Computed values

cubic In₇AlSb₈ (F4̄3m); LDA; volume of the conventional unit cell: 2114 Å³; number of formula units Z: 4
orthorhombic VNiIrPt (Pmmm); r2SCAN (remark: doubtful); conventional cell volume: 53.01 Å³; number of atoms in the cell: 4
trigonal SnPtS₃Te (P3m1); rVV10; unit cell volume (6 atoms): 138.8 Å³
orthorhombic InB₅N₆ (Amm2); PBE+D3(BJ); cell volume: 252.3 Å³; number of atoms in the cell: 24; volume per atom: 10.51 Å³